Simulation summary

Hg₃Zn₃Se₄Te₂ (Cm), at 0.5 GPa by r²SCAN => volume 27.7 A^3/atom
Cs₂RbYBr₆ (P2₁/c) by r2SCAN+rVV10 => ΔEf -2.12 eV per atom
MnPtGeO6 (P-31c) by r2SCAN+U => mean Mn Bader volume 7.2 Å3, mean Pt Bader volume 11.8 Å3, mean Ge Bader volume 5.9 Å3, mean O Bader volume 10.4 Å3
Ba₃SrZn₂W₂O₁₂ (R3m) by r²SCAN => highest linear electro-optical (Pockels) coefficient 0.92 pm/V, (n³r)_max 8.88 pm/V, largest n³r divided by the dielectric constant along the field 0.25 pm/V
Ga₀.₁₂₅In₀.₈₇₅As/Al₀.₂₅Ga₀.₇₅As₀.₁₂₅Sb₀.₈₇₅ heterostructure on a (001) InP substrate by HSE06 with spin–orbit coupling => conduction band offset ΔEc (positive if lower in the first layer) 1.07 eV, valence band offset ΔEv (positive if lower in the second layer) -0.536 eV, theoretical energy gap of the first layer 0.369 eV, theoretical energy gap of the second layer 0.906 eV
Fm-3m YSb(100) on Fddd Ag2SeO4(001) by r2SCAN+rVV10 (remark: this method failed a lab check: work of separation) => work of separation (WoS) 1.32 J m⁻²
Tl3TmSb2Se6 (C2/m) by HSE06 (remark: 4f levels left out) => theoretical lowest direct bandgap 1.26 eV, theoretical band gap with SOC 0.90 eV, theoretical minimum direct band gap with spin-orbit coupling 1.11 eV
Bi₃Sb₂Se (C2/m) by r²SCAN => average DOS within approximately ±0.4 eV of the Fermi level 0.475 states/eV per atom, VRH shear modulus G 16.23 GPa, VRH Young's modulus 44.48 GPa, isotropic Poisson ratio (VRH) 0.370, isotropic aggregate VP 3.042 km/s, polycrystalline shear wave velocity 1.382 km/s
Y6ZnGa2 (Immm) by r²SCAN => electron occupation of the 4p subshell per gallium atom 2.6, Ga 4p-band center vs. EF (occupied states) -1.57 eV
La3Tm (P63/mmc) by r²SCAN => ρ 6.67 g/cm3, Fermi-level density of states 1.57 per eV per atom
AgP₁₅ (P1̄) by r2SCAN+rVV10 => electron effective mass me* at 30° from a 0.62 m0, conduction-band effective mass at 20° from the c axis 0.90 m0, electron effective mass at 28° from the normal to the ac plane 1.7 m0
CaLaGe₂ (Amm2) by r²SCAN => ΔEf -0.83 eV per atom
Zr₁₅VO₃₂ (P1) by r2SCAN+U => a-axis electron effective mass 13 m0
Ba2AlAsO6 (Fm-3m) by G0W0+BSE => n_BSE(589 nm) 2.119
MgAs₂ (I4₁22), electrons in the conduction band by HSE06 with spin–orbit coupling => (PF/τ)_max (300 K, abs(S) ≥ 100 μV/K) 1.6 ×10¹⁰ W/(m K² s), (PF/τ)_max (600 K, abs(S) ≥ 100 μV/K) 23 ×10¹⁰ W/(m K² s)
chalcopyrite zinc tin arsenide (I4̄2d) by r2SCAN+rVV10 with the gap of HSE06, with independent particles => film k at 365 nm 1.34, film n at 365 nm 3.41
Cu2MoO4 (Fddd), Zn on Cu's site by r2SCAN with HSE06 band edges (remark: further charges may be stable) => ε(+1/-1) − Ev 1.60 eV, Ec − ε(+1/-1) 0.94 eV
TbPt₂In (P6₃/mmc) by r²SCAN (remark: metallic, and in good metals electrons carry most of the heat) => Pugh's ductility index (B/G) 3.27, longitudinal sound velocity vL 3.74 km/s, vt 1.74 km/s, average acoustic velocity 1.96 km/s, T_Debye 215 K, minimum lattice thermal conductivity 0.54 W/mK
CrVO2Br2 (Pmm2) by r2SCAN+U+rVV10 => electron occupation of the 4p subshell per bromine atom 5.3, normalized first moment of the occupied Br 4p projected density of states about the VBM -2.77 eV
TaW₃Ru₂ (Cmmm) by PET-OMat-S (machine-learned potential) => wavenumber of the lowest-lying optical phonon at the Brillouin zone centre (negative if imaginary) -31.37 1/cm
MgHgSe₂ (I4̄2d), +2% uniaxial strain along [001], other dimensions held by HSE06 (remark: without LO-TO splitting) => highest optical phonon frequency at Γ 278 1/cm
Mg4RhIrGe2 (P-6m2), (0001) surface, ending in Mg over RhGe and, on the other side, ending in Mg over IrGe by r²SCAN => mean specific surface energy 0.89 J m⁻², directionally averaged mean tensile surface stress f 0.9 N/m
Ga₄Al₂P₃As₃ (P4̄m2) by GFN1-xTB (tight binding) => wavenumber of the lowest-lying optical phonon at the Brillouin zone centre (negative if imaginary) 50.43 1/cm
K₂Au₂SeS₃ (Amm2) by SevenNet-0 (machine-learned potential) => bulk modulus K 16 GPa
Y₃Se₂ (R3̄m) by r2SCAN+rVV10 => D(EF) 0.49 per eV per atom
wurtzite ZnO (P63mc), Ag on Zn's site next to interstitial Li by r²SCAN => ε(+1/0) − Ev 0.02 eV
SO₃ (sulphur trioxide) (P2₁/c), Se at the S position, 1 in 8 by r2SCAN+D3(BJ) => ΔE_sub 3.09 eV
MgNi₂Al (P4/mmm) by LDA => Debye temperature ΘD from the average sound velocity 473.8 K
Fr2SnI6 (Fm-3m) by r2SCAN with spin–orbit coupling => spin-splitting energy ΔE (VB) 0.00 meV, VB spin-splitting coefficient α 0.00 eV Å, energy separation of the spin-split conduction bands 0.00 meV, spin-splitting coefficient α for conduction electrons 0.00 eV Å
La4PtSe3 (Cmmm) by r2SCAN+rVV10 => N(EF) including spin-orbit coupling 0.62 per eV per atom
AlAu3O6 (C2/m), +1% uniaxial strain along [010] by r²SCAN (remark: doubtful: two programs disagree under PBEsol) => volume 12.3 A^3/atom
YRh₅In₄ (P4/mmm) by r²SCAN => mean Y Bader volume 13.7 Å3, mean Rh Bader volume 19.2 Å3, mean In Bader volume 15.3 Å3